DFT results

r²SCAN run on bismuth scandate (BiScO3) [Pnma] finished: highest polar longitudinal optical phonon frequency = 657 cm^-1
SCAN run on TaCdNO2 [P4mm] finished: formation energy per atom = -1.6 eV/atom
HSE06 run on ordered Cu3In0.5Ga0.5 [P-6m2] finished: computed band gap = 0.0 eV
r²SCAN + SOC run on TaCuSrS4 [P21/m], electron transport finished: thermopower S with 1e+18 carriers/cm³ at 900 K = -792 μV/K, thermopower S with 1e+19 carriers/cm³ at 900 K = -593 μV/K, thermopower S with 1e+20 carriers/cm³ at 900 K = -395 μV/K, thermopower S with 1e+21 carriers/cm³ at 900 K = -195 μV/K
r²SCAN run on Sc4AsSe3 [R-3m] finished: compression modulus = 87 GPa
DFT (r²SCAN) run on Li2CuO2 [Immm], start: r²SCAN finished: r²SCAN bandgap before the G₀W₀ correction = 1.31 eV
mBEEF run on B11 AgTi [P4/nmm], magnesium incorporated on the titanium sublattice (Mg_Ti), 1 in 16 finished: near-Fermi-level density of states (DOS, window half-width ≈ 0.4 eV) = 0.545 states/eV per atom
r²SCAN run on Sn4Pd3Ba2Ge [P-4m2] finished: average partial charge on barium by Bader partitioning = 1.27 e, average partial charge on palladium by Bader partitioning = -0.85 e, average partial charge on tin by Bader partitioning = 0.12 e, average partial charge on germanium by Bader partitioning = -0.47 e